Simulation summary

BaMg₂AgZn(100) surface (I4mm, tetragonal), 6.8 Å thick film | HISS | workfunction 3.06 eV